First-principles data

- TaVGe2 [Pbam]: PET-OMat, harmonic, on a structure that the potential relaxed and DFT didn't ω_upper/ω_lower of the lowest phonon gap (MLIP, 1 if none) 1, zero-point vibrational energy (ZPVE) from a machine-learning interatomic potential 33.6 meV per atom, vibrational entropy at 298 K from a machine-learning potential 129.6 J/(mol K)